| formula | space group | case | method | calculated band gap [eV] |
|---|---|---|---|---|
| tetragonal Mn4 Nb1 Sb2 Ti1 | P4/mmm | - | r²SCAN | 0.00 |
| monoclinic C6 Hf1 Zr5 | C2/m | under biaxial strain of +2.25% in the (100) plane | PBEsol | 0.00 |